Simulation summary

GGA-PBEsol gives Nb2Ta5W (Imm2) a volume of the conventional unit cell (Z = 2) of 277.3 Å³ and a volume per atom of 17.33 Å³. DFT-LDA predicts that InSe (Cm) has a unit-cell volume of 228.4 Å³ and a number of formula units Z of 4. r²SCAN predicts that As5B3GaIn (Cm) has a cell volume V of 356.3 Å³, a number of atoms in the cell of 20 and a volume per atom of 17.81 Å³. r²SCAN predicts that CuHg2InTe4 (I-42m) has a unit cell volume of 525.4 Å³ and a number of formula units Z of 2. MACE-MPA-0 (machine-learned potential) predicts that WMoO6 (Amm2) has a cell volume of 234.4 Å³, a number of atoms in the cell of 16 and a volume per atom of 14.65 Å³. r²SCAN+rVV10 predicts that BaAg2SnS4 (I222) has a volume of the conventional unit cell (16 atoms) of 395.5 Å³. r²SCAN predicts that La3Zn4Al4 (Immm) has a unit cell volume (Z = 2) of 490.6 Å³. GGA-PBEsol predicts that MnPt4Cu3 (Pmmm) has a cell volume of 107.4 Å³ and a number of formula units Z of 1.